Calculated properties

When CaYSi2Te6 (P-1) is calculated with r2SCAN+rVV10, the unit cell volume is 609.2 Å³ and the number of atoms in the cell is 20.
When Ba2ISb (P3m1, no. 156) is calculated with PBEsol+D3(BJ), the unit cell volume (Z = 1) is 192.2 Å³.
When CRe3Sn (Pm-3m, no. 221) is calculated with r2SCAN, the cell volume (5 atoms) is 70.88 Å³.
We ran MACE-MPA-0 (machine-learned potential) on Fe2NiV (R-3m, no. 166) and found that its unit cell volume (hexagonal axes) is 144.1 Å³ and its number of atoms in the cell is 12.
When Pb3SSeTe (I4mm, no. 107) is calculated with PBE, the volume of the unit cell is 376.2 Å³, the number of atoms in the cell is 12 and the volume per atom is 31.35 Å³.
When Cd3HgSSe3 (P3m1) is calculated with PBEsol, the conventional cell volume is 220.5 Å³ and the number of formula units Z is 1.
When tetragonal Ruddlesden-Popper Sr3Hf2O7 (I4/mmm) is calculated with SevenNet-0 (machine-learned potential), the volume of the unit cell is 359.1 Å³ and the number of atoms in the cell is 24.
When AsSSbTe2 (R3m, no. 160) is calculated with PBE+D3(BJ), the volume of the unit cell (hexagonal axes) is 390.6 Å³, the number of formula units Z is 3 and the volume per atom is 26.04 Å³.
We ran r2SCAN on PbB2O4 (Pbcn) and found that its unit-cell volume (28 atoms) is 350.6 Å³.
We ran r2SCAN+rVV10 on BCsNa2P2 (I4/mmm, no. 139) and found that its volume of the unit cell is 320.8 Å³ and its number of atoms in the cell is 12.
We ran r2SCAN on Sr3Cd2SnGe (C2/m) and found that its cell volume V is 899.9 Å³ and its number of formula units Z is 4.
We ran SCAN+rVV10 on F6In2Th (P-62m, no. 189) and found that its volume of the unit cell is 151.5 Å³ and its number of atoms in the cell is 9.
When Au4Al3 (Im-3m) is calculated with r2SCAN, the volume of the unit cell (14 atoms) is 241.1 Å³.
We ran r2SCAN+rVV10 on AsGe2Te (R-3m, no. 166) and found that its cell volume V (hexagonal axes) is 623.5 Å³, its number of atoms in the cell is 24 and its volume per atom is 25.98 Å³.
When AgO2Tb (R-3m, no. 166) is calculated with r2SCAN, the unit-cell volume (hexagonal axes) is 200.9 Å³ and the number of formula units Z is 3.
When AsRbZn (P-6m2, no. 187) is calculated with MACE-MPA-0 (machine-learned potential), the unit cell volume (Z = 1) is 89.60 Å³.